C₁₂H₈O₄ (space group P1̄, triclinic) / r2SCAN+rVV10 shifted to the HSE06 gap / refractive index at 589 nm in a direction 28° from the a axis: 1.53 / n(589 nm) at 31° from the b axis: 2.07 / refractive index (589 nm, 24° from c): 2.44
Fr2CuAgS4 (space group Amm2) / r²SCAN / average volume per atom: 38 Å3/atom
2-MnP₄ / MACE-MPA-0+D3(BJ) (machine-learned potential) / lowest Γ-point phonon frequency excluding acoustic modes (imaginary reported as negative): 99.61 cm⁻¹
Ga₄MnZnSe₈ (space group P4̄, tetragonal) / r2SCAN+rVV10 / root-mean-square displacement of Zn along one axis at 298 K: 0.113 Å / root-mean-square displacement of Mn along one axis at 298 K: 0.115 Å / root-mean-square displacement of Ga along one axis at 298 K: 0.102 Å / root-mean-square displacement of Se along one axis at 298 K: 0.102 Å
BaSr3In4As2P2 (space group I4mm), 1 + 1 superlattice / PBEsol+D3(BJ) / electronic density of states near the Fermi level (within about 0.4 eV): 0.315 states/eV per atom
IrNdBr (space group R3̄m, rhombohedral) / rev-vdW-DF2 / average volume per atom: 28 Å3/atom
Mn₁₁Nb₂Hf₆ (space group P6̄m2, hexagonal) / r²SCAN / largest local moment: 3.13 Bohr magnetons / magnetization: 0.00 T / absolute DOS spin polarization at E_F: 0.00 %
Nb₄Sc (space group C2/m, monoclinic) / r²SCAN / average Sc-site bond length (14 nearest neighbors): 3.113 Å
SnCoNa₂Se₄ (space group I4̄, tetragonal) / PBEsol+DMFT / calculated energy gap: 1.4 eV
Al₆MoNb (space group Cmmm, orthorhombic) / r²SCAN / shear modulus μ: 102 GPa / Young's modulus of elasticity: 247 GPa
crystalline CdNb on amorphous Al2O3 / r2SCAN with HSE06 band edges (remark: a learned potential made the glass; doubtful) / φ_Bp: 4.485 eV
VMnSbO₆ (space group Pbcn, orthorhombic) / r2SCAN+U / 11 component of the elastic stiffness tensor in Voigt notation: 226 GPa / 12 component of the elastic stiffness tensor in Voigt notation: 96.9 GPa / 13 component of the elastic stiffness tensor in Voigt notation: 119 GPa / 22 component of the elastic stiffness tensor in Voigt notation: 207 GPa / 23 component of the elastic stiffness tensor in Voigt notation: 106 GPa / 33 component of the elastic stiffness tensor in Voigt notation: 312 GPa
ordered Mg₀.₇₅Zn₀.₂₅Te (space group R3̄m, rhombohedral) / WC / average volume per atom: 26 Å3/atom
CoBe5 (space group F-43m) / r²SCAN / average volume per atom: 8 Å3/atom
Ba2LaTaO6 (space group C2/m), O vacancy, site 8j at 0.04 0.27 0.31 / r2SCAN with HSE06 band edges (remark: further charges may be stable) / transition level ε(+/2+) measured from the VBM: 3.69 eV / transition level ε(+/2+) measured down from the CBM: 1.41 eV / transition level ε(0/+) measured from the VBM: 4.42 eV / donor ionization energy (0/+): 0.67 eV
amorphous Al50Mg40Si10 oxide / r2SCAN+rVV10 (remark: a learned potential made the glass; this method failed its lab check; its conductivities tend to be low) / κ_AF(600 K): 1.67 W/mK
ZnHg₂O₃ (space group Cmc2₁, orthorhombic), (101) face / r²SCAN / γ_surf: 0.5 J m-2
BiYSr (space group I4/mmm, tetragonal) / r2SCAN+rVV10 / Y 4d orbital occupancy per atom: 2.1 / Y 4d-band center vs. E_F (occupied states): -1.60 eV / Bi 6s orbital occupancy per atom: 1.7 / Bi 6s-band center vs. E_F (occupied states): -11.35 eV / Bi 6p orbital occupancy per atom: 4.4 / Bi 6p-band center vs. E_F (occupied states): -2.88 eV
SnTeS₄ (space group P2/m, monoclinic), two-dimensional (2D) nanosheet, 2L / HSE06+D3 / energy of cleavage: 0.2 J m-2
IrGe (space group Pnma, orthorhombic), (001) face / r²SCAN / γ_surf: 1.6 J m-2
ZnTbCsSe₃ (space group Cmcm, orthorhombic), Cs vacancy, in the growth environment that most promotes this defect / r2SCAN+rVV10 with HSE06 band edges (remark: further charges may be stable) / E_f(q = 0, E_F = E_VBM): 1.52 eV / E_f(q = -1, E_F = E_VBM): 1.79 eV
In₄AgNi₃ (space group P4/mmm, tetragonal), ordered, space group P4/mmm, 50% unlike pairs / LDA / electronic density of states near the Fermi level (within about 0.4 eV): 0.418 states/eV per atom
Ag₂ErTbSe₄ (space group Cmm2, orthorhombic), Ag vacancy / r2SCAN with HSE06 band edges (remark: 4f levels left out) / acceptor ionization energy (−/0): 0.02 eV / transition level ε(−/0) measured down from the CBM: 1.80 eV
AsF₃ (space group Pna2₁, orthorhombic) / r2SCAN+rVV10 / mass density: 3.65 g cm⁻³ / E_coh: 3.73 eV atom⁻¹
Ir₂Sr₂Si (space group C2/c, monoclinic) / GGA-PBEsol / E_form: -0.5 eV atom⁻¹
Y₆SiAs₂Se₃ (space group C2/m, monoclinic) / r²SCAN / Y-4d N(E_F) per eV per Y atom: 0.47 / Si-3p N(E_F) per eV per Si atom: 0.10 / As-4s N(E_F) per eV per As atom: 0.003 / As-4p N(E_F) per eV per As atom: 0.068 / Se-4p N(E_F) per eV per Se atom: 0.063
In₂BPBi₂ (space group I4̄m2, tetragonal) / r²SCAN / E_form: 0.3 eV atom⁻¹
Ti2InAl (space group P4/mmm), +1.6% biaxial strain in the (100) plane / GGA-PBEsol / average volume per atom: 17 Å3/atom
ZnMg₂As₂ (space group P3m1, trigonal) / a search for surface states (r2SCAN) (remark: a learned potential puts a cut that couldn't be used 0.22 J/m² lower) / surface band gap (semilocal DFT): 0.85 eV
GaPd₆Fe₂ (space group Fmmm, orthorhombic) / r²SCAN / worst-axis ρ_0λ: 14.7 ×10⁻¹⁶ Ω m² / transport spin polarization: 64 %
β-Ga₂O₃, native O interstitial next to an In atom occupying a Ga lattice site / r²SCAN / transition level ε(0/+) measured from the VBM: 0.60 eV / transition level ε(2−/0) measured from the VBM: 2.15 eV
NbHf₃C₂N₂ (space group Pmm2, orthorhombic) / optB88-vdW / electronic density of states near the Fermi level (within about 0.2 eV): 0.254 states/eV per atom